Compound; Symmetry; Theory; Result
cubic Ni4SnY; F-43m, no. 216; r2SCAN meta-GGA; "C11 201 GPa; C12 123 GPa; C44 56.6 GPa"
orthorhombic PdPt3V2; Pmm2, no. 25; r2SCAN meta-GGA; "C44 146 GPa; C55 67.4 GPa; C66 143 GPa"
monoclinic O6PdSr2Te; C2/m, no. 12; r2SCAN meta-GGA; "C44 80.5 GPa; C55 24.7 GPa; C66 21.9 GPa; C15 -1.6 GPa; C25 9.1 GPa; C35 32.0 GPa"
Zr4O5N2; P1; r2SCAN meta-GGA; "C44 107 GPa; C55 128 GPa; C66 135 GPa; C14 -1.0 GPa; C15 -0.4 GPa; C16 -0.1 GPa"
monoclinic Al3MgNi; P2_1/m, no. 11; r2SCAN meta-GGA; "C11 131 GPa; C12 59.9 GPa; C13 68.8 GPa; C22 120 GPa; C23 66.7 GPa; C33 148 GPa"
cubic Ge6Ho4Rh7; Im-3m, no. 229; r2SCAN meta-GGA; "C11 248 GPa; C12 100 GPa; C44 95.8 GPa"
hexagonal Ge3In6La7Pt5; P-6, no. 174; r2SCAN meta-GGA; "C11 124 GPa; C12 51.1 GPa; C13 70.0 GPa; C33 112 GPa; C44 41.0 GPa"
rhombohedral InSbTe2; R-3m, no. 166; r2SCAN+rVV10; "C11 75.9 GPa; C12 20.4 GPa; C13 29.4 GPa; C33 51.0 GPa; C44 44.8 GPa; C14 21.8 GPa"
Mg3Ga2Sn; P4/mmm; r2SCAN meta-GGA; "C11 79.3 GPa; C12 29.7 GPa; C13 43.8 GPa; C33 79.5 GPa; C44 13.6 GPa; C66 19.1 GPa"
V6MnRu; Amm2; r2SCAN meta-GGA; C55 122 GPa
rhombohedral AgBa6PtRh2; R3, no. 146; r2SCAN meta-GGA; C15 0.9 GPa
monoclinic PtS2Te3Y6; C2/m, no. 12; r2SCAN+rVV10; C46 16.8 GPa
triclinic Cr3O8Sr2; P-1, no. 2; r2SCAN+U; "C45 -3.0 GPa; C46 -17.6 GPa; C56 -1.1 GPa"
TiFe2Pt8; C2/m; r2SCAN meta-GGA; C46 11.2 GPa
tetragonal FGd4Na5O16Si4; I-4, no. 82; r2SCAN and HSE06; "C11 170 GPa; C12 83.6 GPa; C13 74.1 GPa; C33 200 GPa; C44 52.5 GPa; C66 44.6 GPa"
triclinic (NH4)2Zn2P6O18·8H2O; P-1, no. 2; r2SCAN+rVV10; "C11 68.9 GPa; C12 23.6 GPa; C13 23.3 GPa; C22 63.0 GPa; C23 34.0 GPa; C33 65.9 GPa"
monoclinic AgBa2GaN; P2_1/m, no. 11; r2SCAN+rVV10; "C44 16.1 GPa; C55 16.5 GPa; C66 12.2 GPa; C15 -1.4 GPa; C25 -3.3 GPa; C35 5.7 GPa"
tetragonal Cu12Ga3Si; P4/mmm, no. 123; r2SCAN meta-GGA; "C11 189 GPa; C12 134 GPa; C13 135 GPa; C33 187 GPa; C44 83.2 GPa; C66 85.0 GPa"
tetragonal AgLaMgSi2; I-4m2, no. 119; r2SCAN meta-GGA; "C11 148 GPa; C12 41.1 GPa; C13 55.9 GPa; C33 126 GPa; C44 54.3 GPa; C66 46.2 GPa"
double perovskite CaO6Sr2Te; -; r2SCAN meta-GGA; "C11 202 GPa; C12 96.3 GPa; C13 76.3 GPa; C22 189 GPa; C23 65.2 GPa; C33 224 GPa"
orthorhombic NbO8TlV2; Pnma, no. 62; r2SCAN meta-GGA; "C11 32.1 GPa; C12 9.0 GPa; C13 7.5 GPa; C22 129 GPa; C23 26.2 GPa; C33 51.3 GPa"
CoS2O6F2; P-3; r2SCAN+U+rVV10; "C11 60.2 GPa; C12 5.3 GPa; C13 14.8 GPa; C33 31.3 GPa; C44 17.1 GPa; C14 -6.7 GPa"
rhombohedral InO8Rh3Sr2; R3m, no. 160; r2SCAN meta-GGA; "C11 222 GPa; C12 109 GPa; C13 78.2 GPa; C33 184 GPa; C44 1.6 GPa; C14 -6.7 GPa"
Tl2Cd2TeO6; C2/m; r2SCAN meta-GGA; "C44 13.5 GPa; C55 14.3 GPa; C66 30.2 GPa; C15 -6.0 GPa; C25 -2.3 GPa; C35 -6.7 GPa"